Simulation summary

compound	space group	method	result
FeLa₄OS₆	Cm, #8	DFT (r2SCAN)	unit cell volume (48 atoms) 1094 Å³
NbFeKSe₃	P2₁/m, #11	DFT (r2SCAN)	unit cell volume 282.0 Å³; number of formula units Z 2
PtNi₂Si₄	Pnma, #62	DFT (r2SCAN)	unit cell volume (Z = 4) 385.8 Å³
Ga₄Na	I4/mmm, #139	DFT-PBE	unit cell volume 210.6 Å³; number of formula units Z 2
PbRu₄Si₃	R3, #146	DFT-PBEsol	unit cell volume (hexagonal axes, 24 atoms) 345.4 Å³
Bi₂FeY₆	P6̄2m, #189	r2SCAN+rVV10	unit cell volume (Z = 1) 252.9 Å³; volume per atom 28.10 Å³
In₄LaCa	Imm2, #44	BEEF-vdW	unit cell volume (12 atoms) 349.6 Å³
ZnCdP₄	C222₁, #20	r2SCAN+rVV10	unit cell volume 1017 Å³; number of formula units Z 8